Simulation summary

We ran DFT-r2SCAN on LaScOTe2 (P4/nmm) and found that its unit cell volume (10 atoms) is 263.3 Å³.
We ran rVV10 on ZrSeS4 (P2/m) and found that its volume of the conventional unit cell (Z = 1) is 136.1 Å³.
We ran PET-MAD-S 1.6 (machine-learned potential) on BaHgF4 (R-3m) and found that its unit-cell volume (hexagonal axes, 18 atoms) is 305.7 Å³ and its volume per atom is 16.98 Å³.
When CsAu5Se3 (Ibam) is calculated with DFT-PBE, the cell volume (36 atoms) is 1143 Å³.
We ran DFT-r2SCAN on YNi2Au3 (Cm) and found that its unit cell volume is 793.0 Å³, its number of formula units Z is 8 and its volume per atom is 16.52 Å³.
We ran DFT-PBEsol on ZnSiPSb (Cc) and found that its conventional cell volume is 359.2 Å³ and its number of formula units Z is 4.
We ran DFT-HSE06 on ordered SrTe2.5Se0.5 (Cmm2) and found that its cell volume V (16 atoms) is 518.1 Å³.
We ran DFT-PBEsol on ZnCdTe2 (R3m) and found that its unit cell volume (hexagonal axes) is 382.1 Å³ and its number of formula units Z is 3.
We ran DFT-PBEsol on YInGa2N4 (I-4) and found that its unit cell volume is 220.1 Å³ and its number of atoms in the cell is 16.
When K2LiFeCl6 (P21/c) is calculated with r2SCAN+U+rVV10, the unit-cell volume is 467.6 Å³ and the number of formula units Z is 2.
We ran DFT-r2SCAN on Pd2Si (P4/nmm) and found that its cell volume V (6 atoms) is 87.60 Å³.
When TaTi5C3 (R3) is calculated with PET-MAD-S 1.6 (machine-learned potential), the unit cell volume (hexagonal axes, 27 atoms) is 359.3 Å³.
We ran r2SCAN+rVV10 on Tl4BaI6 (I4/mmm) and found that its volume of the unit cell is 873.6 Å³, its number of atoms in the cell is 22 and its volume per atom is 39.71 Å³.
We ran DFT-r2SCAN on Li2CoRhS4 (P-3m1) and found that its unit-cell volume is 119.8 Å³, its number of atoms in the cell is 8 and its volume per atom is 14.97 Å³.
We ran SevenNet-0 (machine-learned potential) on SnGeTe2 (Cm) and found that its unit cell volume is 247.0 Å³, its number of formula units Z is 2 and its volume per atom is 30.87 Å³.
When LuPd3 (Pm-3m) is calculated with SCAN, the volume of the conventional unit cell (Z = 1) is 65.36 Å³ and the volume per atom is 16.34 Å³.
We ran r2SCAN+rVV10 on SnSe2 (I4/mcm) and found that its cell volume V is 303.8 Å³ and its number of formula units Z is 4.
When pyrite-type CdS2 (Pa-3) is calculated with r2SCAN+rVV10, the unit-cell volume is 251.6 Å³, the number of formula units Z is 4 and the volume per atom is 20.97 Å³.
When HoCr6Al6 (Immm) is calculated with DFT-PBE, the volume of the unit cell (Z = 2) is 384.3 Å³.
When Sc2MnIr3 (P-3m1) is calculated with PET-OMat-S (machine-learned potential), the unit cell volume is 95.46 Å³ and the number of atoms in the cell is 6.
When NaLiHg2Sb2 (P-4m2) is calculated with DFT-r2SCAN, the volume of the conventional unit cell is 158.8 Å³, the number of formula units Z is 1 and the volume per atom is 26.46 Å³.
We ran SevenNet-0 (machine-learned potential) on Ge3Si (P-4m2) and found that its unit cell volume is 90.73 Å³ and its number of formula units Z is 1.
We ran PET-OMat-S+D3(BJ) (machine-learned potential) on ZnGa2Se2S2 (C2) and found that its unit cell volume is 307.8 Å³, its number of formula units Z is 2 and its volume per atom is 21.99 Å³.
We ran MACE-MPA-0 (machine-learned potential) on Hf5Ru4Zn (P4/mmm) and found that its conventional cell volume is 172.8 Å³, its number of formula units Z is 1 and its volume per atom is 17.28 Å³.
When Ga2Al4P5As (P3m1) is calculated with DFT-PBEsol, the cell volume V is 248.9 Å³ and the number of formula units Z is 1.
We ran DFT-PBEsol on Ga3AlNAs3 (R3m) and found that its volume of the conventional unit cell (hexagonal axes, 24 atoms) is 476.5 Å³.
When Ga3NP2 (Imm2) is calculated with PET-OMat-S (machine-learned potential), the volume of the conventional unit cell (12 atoms) is 208.9 Å³.
We ran DFT-PBEsol on In5GaN5As (P3m1) and found that its cell volume is 197.5 Å³, its number of atoms in the cell is 12 and its volume per atom is 16.46 Å³.
We ran PET-OMAD-S (machine-learned potential) on Hg3Zn5S5Se3 (P3m1) and found that its unit cell volume (16 atoms) is 360.2 Å³.
When Ag4C4N4Te3S (Pm) is calculated with MACE-MPA-0 (machine-learned potential), the unit-cell volume is 409.8 Å³, the number of formula units Z is 1 and the volume per atom is 25.61 Å³.
We ran MACE-MPA-0+D3(BJ) (machine-learned potential) on beta-TeO2 (Pbca) and found that its unit cell volume is 376.9 Å³, its number of formula units Z is 8 and its volume per atom is 15.70 Å³.
When L12 Ag3Mg (Pm-3m) is calculated with PET-OMat-S (machine-learned potential), the volume of the conventional unit cell (Z = 1) is 71.80 Å³ and the volume per atom is 17.95 Å³.